Simulation summary

| formula | space group | functional | result |
|---|---|---|---|
| Fe4Ni5 | C2/m | r2SCAN | total spin moment 15.18 μB per formula unit |
| Hf3Zr2FeSb3 | P-62m | r²SCAN+rVV10 | net magnetic moment 0.00 μB/formula unit |
| Eu2SF2 | P-3m1 | r2SCAN | total spin moment per formula unit 14.0 μB |
| HgSc2HfS6 | I41/amd | r2SCAN | net magnetic moment 0.00 μB per formula unit |